Simulation summary

triclinic YbPtC2O6 [P-1, no. 2]; DFT (r2SCAN); sizes of spin moments (with spin-orbit coupling, Yb): 0.22 μB; sizes of spin moments (with spin-orbit coupling, Pt): 0.17 μB; net spin moment (with spin-orbit coupling): 0.09 μB per formula unit
monoclinic Ti2NpTl3Te6 [C2/m, no. 12]; r²SCAN+rVV10; sizes of spin moments (with spin-orbit coupling, Np): 3.59 μB; sizes of spin moments (with spin-orbit coupling, Ti): 0.94 μB
tetragonal RhNiLaSb2 [P4/nmm, no. 129]; DFT (r2SCAN); sizes of spin moments (with spin-orbit coupling, Rh): 0.42 μB
Mn2HfTiO6 [R3]; r²SCAN+U; sizes of spin moments (with spin-orbit coupling, Mn): 4.16 μB
tetragonal HgCu2Ba4Tl2O10 [I4/mmm, no. 139]; r²SCAN+U; sizes of spin moments (with spin-orbit coupling, Cu): 0.56 μB
trigonal PuScRbBr6 [P-31c, no. 163]; r²SCAN+U; sizes of spin moments (with spin-orbit coupling, Sc): 0.31 μB; sizes of spin moments (with spin-orbit coupling, Pu): 5.11 μB; net spin moment (with spin-orbit coupling): 5.86 μB per formula unit
triclinic Gd2CuS2O14Te2 [P-1, no. 2]; r²SCAN+U; sizes of spin moments (with spin-orbit coupling, Gd): 6.84 μB; sizes of spin moments (with spin-orbit coupling, Cu): 0.72 μB; net spin moment (with spin-orbit coupling): 14.94 μB per formula unit
monoclinic U3Rb2S6 [C2/m, no. 12]; r²SCAN+rVV10; sizes of spin moments (with spin-orbit coupling, U): 2.22 μB; net spin moment (with spin-orbit coupling): 7.65 μB per formula unit
tetragonal FeMn2TaC [P4/mmm, no. 123]; DFT (r2SCAN); sizes of spin moments (with spin-orbit coupling, Ta): 0.16 μB; sizes of spin moments (with spin-orbit coupling, Mn): 1.07 μB; sizes of spin moments (with spin-orbit coupling, Fe): 1.74 μB; net spin moment (with spin-orbit coupling): 0.28 μB per formula unit
trigonal NbHfTe4 [P-3m1, no. 164]; r²SCAN+rVV10; sizes of spin moments (with spin-orbit coupling, Nb): 0.50 μB; net spin moment (with spin-orbit coupling): 0.61 μB per formula unit
monoclinic RhPbAg2F8 [P2/m, no. 10]; DFT (r2SCAN); sizes of spin moments (with spin-orbit coupling, Ag): 0.19 μB; sizes of spin moments (with spin-orbit coupling, Rh): 0.25 μB; net spin moment (with spin-orbit coupling): 0.96 μB per formula unit
Pd3Pt [Pmm2]; DFT (r2SCAN); sizes of spin moments (with spin-orbit coupling, Pd): 0.32 μB; sizes of spin moments (with spin-orbit coupling, Pt): 0.31 μB; net spin moment (with spin-orbit coupling): 1.22 μB per formula unit
tetragonal AmAl2AcO6 [P42/ncm, no. 138]; DFT (r2SCAN); sizes of spin moments (with spin-orbit coupling, Am): 5.43 μB; net spin moment (with spin-orbit coupling): 5.84 μB per formula unit
triclinic Pt4Ni4V [P1, no. 1]; DFT (r2SCAN); sizes of spin moments (with spin-orbit coupling, V): 0.75 μB; sizes of spin moments (with spin-orbit coupling, Ni): 0.70 μB; sizes of spin moments (with spin-orbit coupling, Pt): 0.19 μB; net spin moment (with spin-orbit coupling): 2.42 μB per formula unit
monoclinic NpPb2KCl8 [P2/m, no. 10]; r²SCAN+rVV10; sizes of spin moments (with spin-orbit coupling, Np): 3.54 μB; net spin moment (with spin-orbit coupling): 3.87 μB per formula unit
AuCrO2 [R-3m]; r²SCAN+U; sizes of spin moments (with spin-orbit coupling, Cr): 2.48 μB